First-principles data

| crystal | symmetry | method | vibrational free energy F_vib at T = 50 K [meV atom⁻¹] | vibrational free energy F_vib at T = 100 K [meV atom⁻¹] | vibrational free energy F_vib at T = 200 K [meV atom⁻¹] | vibrational free energy F_vib at T = 298 K [meV atom⁻¹] | vibrational free energy F_vib at T = 600 K [meV atom⁻¹] | vibrational free energy F_vib at T = 1000 K [meV atom⁻¹] |
|---|---|---|---|---|---|---|---|---|
| Au3P11 | Cm, no. 8 | r²SCAN | 47 | 43 | 27 | 1 | -115 | -328 |
| OsNd2NaO6 | P21/c, no. 14 | r²SCAN | 60 | 58 | 47 | 28 | -66 | -248 |